DFT results

Q: What does PBEsol+DMFT give for TaWCr$_2$C$_4$ [C2/m, #12] (in the unit cell of TaWV$_2$C$_4$)?
A: The electronic heat capacity coefficient γ is 35.016 mJ/(mol K²).

Task: estimate the PBEsol+DMFT result for Ti$_2$V$_2$CN$_3$ [Cmmm, #65].
Answer: electronic heat capacity coefficient γ 15.520 mJ/(mol K²)

Q: What does PBEsol+DMFT give for Ti$_2$Mo$_2$N$_3$ [I4/mmm, #139]?
A: The electronic heat capacity coefficient γ is 7.294 mJ/(mol K²).

Task: estimate the PBEsol+DMFT result for Ta$_{10}$VMo [I4/mmm, #139].
Answer: electronic heat capacity coefficient γ 40.51 mJ/(mol K²)

Task: estimate the PBEsol+DMFT result for ScLaRu2O6 [C2/m].
Answer: electronic heat capacity coefficient γ 23.05 mJ/(mol K²)

Q: What does PBEsol+DMFT give for W$_2$Nb$_2$C$_3$ [C2/m, #12]?
A: The electronic heat capacity coefficient γ is 7.035 mJ/(mol K²).

Q: What does PBEsol+DMFT give for ScRuGa [Imma, #74]?
A: The electronic heat capacity coefficient γ is 5.217 mJ/(mol K²).

Q: What does PBEsol+DMFT give for Co2Pt2Cu3 [C2/m]?
A: The electronic heat capacity coefficient γ is 206.64 mJ/(mol K²).

Q: What does PBEsol+DMFT give for YCoSi [P4/nmm, #129]?
A: The electronic heat capacity coefficient γ is 7.995 mJ/(mol K²).

Task: estimate the PBEsol+DMFT result for BaCu$_3$O$_4$ [Cmmm, #65] (+1.5% [001] uniaxial strain).
Answer: electronic heat capacity coefficient γ 24.104 mJ/(mol K²)

Task: estimate the PBEsol+DMFT result for Fe$_4$PtNi [Cmmm, #65].
Answer: electronic heat capacity coefficient γ 101.70 mJ/(mol K²)

Q: What does PBEsol+DMFT give for TiPt$_2$Ni [P4/mmm, #123]?
A: The electronic heat capacity coefficient γ is 1.788 mJ/(mol K²).

Q: What does PBEsol+DMFT give for TaPdNi$_2$ [P4/mmm, #123] (in the unit cell of TaFeNi$_2$)?
A: The electronic heat capacity coefficient γ is 17.004 mJ/(mol K²).

Task: estimate the PBEsol+DMFT result for 1T-VS2 [P-3m1] (-1.5% biaxial strain in the (10-10) plane, other dimensions held).
Answer: electronic heat capacity coefficient γ 6.969 mJ/(mol K²)

Task: estimate the PBEsol+DMFT result for VFe2S4 [Cm].
Answer: electronic heat capacity coefficient γ 19.684 mJ/(mol K²)

Task: estimate the PBEsol+DMFT result for HfTiGe$_4$ [Amm2, #38].
Answer: electronic heat capacity coefficient γ 5.544 mJ/(mol K²)

Task: estimate the PBEsol+DMFT result for MgTiGa2 [P4/mmm].
Answer: electronic heat capacity coefficient γ 4.352 mJ/(mol K²)

Task: estimate the PBEsol+DMFT result for Ta$_3$Nb$_4$(110) surface [I4/mmm, #139] (t$_{film}$ = 4.6 Å).
Answer: electronic heat capacity coefficient γ 24.507 mJ/(mol K²)

Task: estimate the PBEsol+DMFT result for SrIrRhSe$_6$ [P312, #149].
Answer: electronic heat capacity coefficient γ 8.154 mJ/(mol K²)

Q: What does PBEsol+DMFT give for manganese aluminum boride MAB phase (Mn2AlB2) (+2.4% biaxial (100) strain at constant perpendicular cell length)?
A: The electronic heat capacity coefficient γ is 27.910 mJ/(mol K²).

Q: What does PBEsol+DMFT give for CV2 [P-3m1] (+3.6% shear strain between [0001] and [1-100])?
A: The electronic heat capacity coefficient γ is 4.392 mJ/(mol K²).
Experiment gives unstrained VC0.5 (alloy, orthorhombic, Pbcn) a Sommerfeld coefficient of 2.27 mJ/(mol K²).

Task: estimate the PBEsol+DMFT result for ThCr2Si2-type LaNi$_2$As$_2$ ((001) in-plane biaxial strain of +0.75%).
Answer: electronic heat capacity coefficient γ 5.400 mJ/(mol K²)

Q: What does PBEsol+DMFT give for Ni2GeS4 [Fd-3m] (+3% biaxial strain in the (001) plane, other dimensions held)?
A: The electronic heat capacity coefficient γ is 28.203 mJ/(mol K²).

Task: estimate the PBEsol+DMFT result for TaPd$_2$Al [P4/mmm, #123].
Answer: electronic heat capacity coefficient γ 4.916 mJ/(mol K²)